Task: estimate the DFT-r2SCAN result for La3Cu9Ga2 (Immm).
Answer: orbital-resolved DOS at E_F for La 5d (eV⁻¹ per La atom) 0.85, orbital-resolved DOS at E_F for La 4f (eV⁻¹ per La atom) 0.11, orbital-resolved DOS at E_F for Cu 3d (eV⁻¹ per Cu atom) 0.092, orbital-resolved DOS at E_F for Ga 4s (eV⁻¹ per Ga atom) 0.044 and orbital-resolved DOS at E_F for Ga 4p (eV⁻¹ per Ga atom) 0.68

Task: estimate the DFT-r2SCAN result for Ba2Mg(OH)6 (P2_1/c).
Answer: electron effective mass 0.45 m₀

Q: What does r²SCAN+rVV10 give for KSn(C2O4)F (P2_1/c)?
A: The mean Bader atomic volume of potassium is 19.0 Å^3, the mean Bader atomic volume of tin is 23.8 Å^3, the mean Bader atomic volume of carbon is 4.9 Å^3, the mean Bader atomic volume of oxygen is 15.2 Å^3 and the mean Bader atomic volume of fluorine is 15.4 Å^3.

Q: What does DFT-r2SCAN give for HfPdPtZn (I-4m2)?
A: The interband ε_2 at 3 eV is 15 and the interband ε_2 at 5 eV is 11.

As measured, unstrained BiVO4 (phase not stated) has a refractive index of 2.45 (at 670 nm, mean index).
Q: What does HSE06+BSE give for zircon-type BiVO4 (+1.6% (100) biaxial strain)?
A: The binding energy E_bind of the lowest momentum-direct exciton is 0.624 eV, the energy of the first bright exciton is 3.440 eV and the index of refraction at 589 nm (excitons included) is 2.443.

Task: estimate the DFT-HSE06 result for In3WO7 (Cmcm).
Answer: crystallographic density D_x 7.64 g/cm^3 and E_hull (compound itself excluded from the hull) 124 meV atom⁻¹

Task: estimate the the RPA on a reaction (on r²SCAN's orbitals) result for HfFe4Al8 (I4/mmm).
Answer: energy released on reaction with solid S (RPA) 2.31 eV per S atom

Task: estimate the DFT-r2SCAN result for Sc7O2N5 (P-1).
Answer: crystallographic density D_x 4.40 g/cm^3, E_hull (compound itself excluded from the hull) -3 meV atom⁻¹, cohesive energy E_c 6.68 eV atom⁻¹ and N(E_F) 0.19 per eV per atom

In the lab, BaAmO3 (Pm-3m) shows a formation enthalpy of -1544.6 kJ/mol (298.15 K).
Q: What does DFT-r2SCAN give for BaAmO3 (Imma)?
A: The formation energy from the elements is -3.1 eV atom⁻¹.

Q: What does HSE06+D3 give for GaBrI2 (C2/m)?
A: The minimum first-shell coordination distance d_min of I is 2.472 Å and the d_max from I to its first coordination shell is 2.481 Å.

Q: What does DFT-r2SCAN give for ZnRh2O4 (Fd-3m)?
A: The magnetic moment per atom is 0.0 μB/atom.

Q: What does DFT-r2SCAN give for SrAu2InAl (I-4m2)?
A: The interband ε_2 at 0.5 eV is 46, the interband ε_2 at 0.75 eV is 21, the interband ε_2 at 1 eV is 14, the interband ε_2 at 1.25 eV is 25, the interband ε_2 at 1.5 eV is 22 and the interband ε_2 at 2 eV is 18.

Q: What does rVV10 give for TaMo2WTe8 (Imm2)?
A: The formation energy from the elements is -0.1 eV atom⁻¹.

Q: What does r²SCAN+rVV10 give for La2I3Cl3 (P-6)?
A: The hole eff. mass (ab plane) is 2.2 m₀ and the hole effective mass along the c axis is 1.9 m₀.

Task: estimate the DFT-r2SCAN result for ThRhSn (P-62m).
Answer: formation energy from the elements -1.0 eV atom⁻¹

Q: What does r²SCAN+U give for MgMnSi2O6 (C2/c) (calculated at 600 K)?
A: The median mean free path (MFP) of heat-conducting phonons is 3.4 nm, the v_median of heat-carrying phonons is 3.4 km/s and the median relaxation time τ of the heat carriers is 1.1 ps.